caesium ozonide (P2_1/c, no. 14) by r²SCAN → F_vib including zero-point energy at 50 K 52 meV/atom, F_vib including zero-point energy at 100 K 45 meV/atom, F_vib including zero-point energy at 200 K 20 meV/atom, F_vib including zero-point energy at 298 K -14 meV/atom, F_vib including zero-point energy at 600 K -156 meV/atom, F_vib including zero-point energy at 1000 K -399 meV/atom
orthorhombic MnCoGe by r²SCAN → F_vib including zero-point energy at 50 K 37 meV/atom, F_vib including zero-point energy at 100 K 34 meV/atom, F_vib including zero-point energy at 200 K 19 meV/atom, F_vib including zero-point energy at 298 K -6 meV/atom, F_vib including zero-point energy at 600 K -126 meV/atom, F_vib including zero-point energy at 1000 K -344 meV/atom
Ba5Sb2O2 (P4/mmm) by r²SCAN+rVV10 → F_vib including zero-point energy at 50 K 20 meV/atom, F_vib including zero-point energy at 100 K 13 meV/atom, F_vib including zero-point energy at 200 K -17 meV/atom, F_vib including zero-point energy at 298 K -58 meV/atom, F_vib including zero-point energy at 600 K -228 meV/atom, F_vib including zero-point energy at 1000 K -512 meV/atom
sodium bis(oxalate)borate (Cmcm, no. 63) by r²SCAN → F_vib including zero-point energy at 50 K 124 meV/atom, F_vib including zero-point energy at 100 K 122 meV/atom, F_vib including zero-point energy at 200 K 114 meV/atom, F_vib including zero-point energy at 298 K 101 meV/atom, F_vib including zero-point energy at 600 K 34 meV/atom, F_vib including zero-point energy at 1000 K -101 meV/atom
Pb2(BO3)F (P6_3/m, no. 176) by r²SCAN → F_vib including zero-point energy at 50 K 68 meV/atom, F_vib including zero-point energy at 100 K 64 meV/atom, F_vib including zero-point energy at 200 K 47 meV/atom, F_vib including zero-point energy at 298 K 22 meV/atom, F_vib including zero-point energy at 600 K -90 meV/atom, F_vib including zero-point energy at 1000 K -292 meV/atom
horváthite-(Y) (NaY(CO3)F2) by r²SCAN → F_vib including zero-point energy at 50 K 80 meV/atom, F_vib including zero-point energy at 100 K 78 meV/atom, F_vib including zero-point energy at 200 K 67 meV/atom, F_vib including zero-point energy at 298 K 49 meV/atom, F_vib including zero-point energy at 600 K -41 meV/atom, F_vib including zero-point energy at 1000 K -214 meV/atom
SbSiTe3 (R-3, no. 148) by r²SCAN+rVV10 → F_vib including zero-point energy at 50 K 24 meV/atom, F_vib including zero-point energy at 100 K 17 meV/atom, F_vib including zero-point energy at 200 K -11 meV/atom, F_vib including zero-point energy at 298 K -50 meV/atom, F_vib including zero-point energy at 600 K -212 meV/atom, F_vib including zero-point energy at 1000 K -487 meV/atom
lanthanum cobalt manganese oxide (P2_1/c, no. 14) by r²SCAN+U → F_vib including zero-point energy at 50 K 59 meV/atom, F_vib including zero-point energy at 100 K 57 meV/atom, F_vib including zero-point energy at 200 K 47 meV/atom, F_vib including zero-point energy at 298 K 30 meV/atom, F_vib including zero-point energy at 600 K -63 meV/atom, F_vib including zero-point energy at 1000 K -242 meV/atom